Simulation summary

Mg3ZnCd2S3Se3 (P31m) by SevenNet-0 (machine-learned potential) -> volume of the unit cell (12 atoms) 304.4 Å³
LaYAl₂O₆ (I-42m, No. 121) by DFT-r2SCAN -> volume of the unit cell (Z = 2) 209.8 Å³
TaSi (P2₁3, No. 198) by DFT-PBEsol -> volume of the unit cell (8 atoms) 124.7 Å³, volume per atom 15.58 Å³
GaPOS₃ (P1, No. 1) by MACE-MPA-0 (machine-learned potential) -> volume of the unit cell (6 atoms) 131.7 Å³
BaLu₃O₄N (Cmc2₁, No. 36) by DFT-PBE -> volume of the unit cell (36 atoms) 540.7 Å³
CuAu-ordered silver indium selenide by DFT-r2SCAN -> volume of the unit cell (Z = 1) 112.0 Å³
ScPt₂Au (P4/mmm, No. 123) by DFT-PBEsol -> volume of the unit cell (4 atoms) 64.20 Å³
K₂AcSbS₄ (P2/m, No. 10) by PET-OMat-S (machine-learned potential) -> volume of the unit cell (8 atoms) 233.1 Å³